Task: estimate the r²SCAN+U shifted to the HSE06 gap result for CrGeO6W (P4_2nm, #102).
Answer: theoretical absorption edge offset above Eg 0.22 eV, photon energy hν at the 10 per micron onset of direct absorption 2.97 eV, α_direct at λ = 589 nm 0.00 per μm and photovoltaic efficiency limit of a 0.5 μm film from direct optical transitions 15.0 %